Computed values

r2SCAN+rVV10 run on film of trigonal La2O3(0001) on Cu(111) (remark: an idealized interface; this method failed its lab check) finished: static (relaxed-ion) inverse interfacial capacitance = -0.5 m²/F, extra SiO₂-equivalent thickness with electronic and lattice screening = -0.2 angstrom